| Compound | Symmetry | Case | Method | Refractive index at 589 nm including excitonic effects | lab value |
|---|---|---|---|---|---|
| Ge2N2O | Cmc21 | -1.5% uniaxial strain along [100] | HSE06+BSE | 2.083 | Ge2N2O (phase not stated): refractive index 1.8 (film, GeO2 layer nitrided by long ammonia anneal) |
| Cd₂PCl₂ | #12 | - | HSE06+BSE | 2.574 | - |